First-principles data

BeTa4Te4 (space group Pbam) by r²SCAN, from the Fermi surface -> ⟨ωp⟩ 2.11 eV
Ta2CN (space group P63/mmc) by r²SCAN, from the Fermi surface -> ⟨ωp⟩ 4.63 eV